Within DFT (LDA), Ag2 Au1 Zn1 in C2/m is found to have a conventional cell volume (Z = 2) of 124.3 Å³.
Within DFT-r2SCAN, PbMg(TeO3)2 in R-3 is found to have a conventional cell volume (hexagonal axes, Z = 3) of 466.5 Å³ and a volume per atom of 15.55 Å³.
Within DFT-r2SCAN, Au1 Si1 Sr1 in P6_3/mmc is found to have a conventional cell volume of 147.1 Å³ and a number of atoms in the cell of 6.
Within DFT-PBEsol, MgScRh in P-62m is found to have a conventional cell volume of 161.3 Å³, a number of atoms in the cell of 9 and a volume per atom of 17.92 Å³.
Within DFT-r2SCAN, S1 Si1 Zr1 in P4/nmm is found to have a conventional cell volume of 102.7 Å³, a number of atoms in the cell of 6 and a volume per atom of 17.11 Å³.
Within r2SCAN+D4, C14H9N2Cl in P2_1 is found to have a conventional cell volume of 531.4 Å³ and a number of atoms in the cell of 52.
Au1 S2 Sb1 in R-3m was studied in DFT-PBE, where its conventional cell volume (hexagonal axes, 12 atoms) equals 251.3 Å³.
Within DFT-r2SCAN, LiAsF6 in Fm-3m is found to have a conventional cell volume of 425.3 Å³ and a number of atoms in the cell of 32.
B2 Co2 Fe1 Ni1 in Fmm2 was studied in PET-OMat-S (machine-learned potential), where its conventional cell volume equals 211.0 Å³ and its number of atoms in the cell equals 24.
Within PET-OMAD-S (machine-learned potential), CuAlTe2 in I-42d is found to have a conventional cell volume (16 atoms) of 431.6 Å³.
Li5PS in P63/mmc was studied in r2SCAN+rVV10, where its conventional cell volume (14 atoms) equals 210.0 Å³ and its volume per atom equals 15.00 Å³.
Within DFT-r2SCAN, BiVO4 in C2 is found to have a conventional cell volume of 185.4 Å³ and a number of atoms in the cell of 12.